Simulation summary

Crystal; Symmetry; System; Method; Long-wavelength refractive index (IPA); Δn(ω→0) in the IPA
TiPo3O8; Ia-3, No. 206; gap: HSE06, wavelength: 589, thickness: 500; r2SCAN with independent particles and HSE06's gap, at long wavelengths; 2.37; 0.000
IrTa3O9; P6322; gap: HSE06, wavelength: 589, thickness: 500; r2SCAN with independent particles and HSE06's gap, at long wavelengths; 2.38; 0.106
YTa2O5N; Pc, No. 7; gap: HSE06, wavelength: 589, thickness: 500; r2SCAN with independent particles and HSE06's gap, at long wavelengths; 2.25; 0.016
NbMoO4; P-421m, No. 113; gap: HSE06, wavelength: 633, thickness: 200; r2SCAN+U with independent particles and HSE06's gap, at long wavelengths; 2.57; 0.144
InSbTe3; R3m; gap: own, wavelength: 589, thickness: 500; r2SCAN with independent particles and HSEsol's gap, at long wavelengths; 4.99; 0.192